At the Boltzmann equation in r2SCAN, with Tl's mass set to 114.8 level, TlAg2RhO4 [P-31m] (temperature: 300, grain: 50, mass of: Tl, mass: 114.8) shows a mean lattice thermal conductivity at 300 K by the Boltzmann equation in r2SCAN, with one element's mass changed of 7.62 W/(m K), a lattice thermal conductivity in its best direction at 300 K by the Boltzmann equation in r2SCAN, with one element's mass changed of 8.41 W/(m K), a lattice thermal conductivity in its worst direction at 300 K by the Boltzmann equation in r2SCAN, with one element's mass changed of 6.05 W/(m K), a ratio of the best direction's lattice thermal conductivity to the worst's at 300 K by the Boltzmann equation in r2SCAN, with one element's mass changed of 1.39, a mean lattice thermal conductivity with one isotope of each element at 300 K by the Boltzmann equation in r2SCAN, with one element's mass changed of 7.65 W/(m K) and a mean width of the phonons, as a share of their frequency, at 300 K by the Boltzmann equation in r2SCAN, with one element's mass changed of 2.26 %.
According to HSE06 with r2SCAN's spin-orbit shift, a vertical GaS/ZrNCl heterostructure of monolayers has a calculated lower sheet's gap of 2.881 eV and a calculated upper sheet's gap of 3.297 eV.
At the r2SCAN+rVV10 level, the (010) surface plane of BaFe<sub>2</sub>Se<sub>3</sub> [Pmc2<sub>1</sub>] (outermost layer Se, subsurface Se and 2 Fe) shows a moment within spheres of topmost atoms (Fe) of 3.21 μB.
At the r2SCAN+rVV10 with HSE06 band edges level, Fm-3m YN(100) on Fm-3m SnTe(100) shows a valence offset (film less substrate) of -1.44 eV and a conduction offset (film less substrate) of -0.629 eV.
According to HISS, the (110) surface of Sn2OFBr [Cmme] (5.1 Å film) has a calculated band gap of 3.76 eV.
According to r2SCAN+rVV10, a PtSe<sub>2</sub>(0001)/rhombohedral LaAlO<sub>3</sub>(0001) stack has a shortest distance across of 2.99 Å and an interface dipole of 0.20 eV.
According to r2SCAN with HSE06 band edges, Si<sub>Hf</sub> in HfSnSi<sub>2</sub>O<sub>7</sub> [C2] (remark: further charges may be stable) has a transition level above valence band (+4/+1) of 0.97 eV, a transition level below conduction band (+4/+1) of 3.19 eV, a transition level above valence band (+1/0) of 1.51 eV and a transition level below conduction band (+1/0) of 2.65 eV.
According to HSEsol, YPd2Sn2 [P4/nmm] has a calculated band gap of 0.00 eV.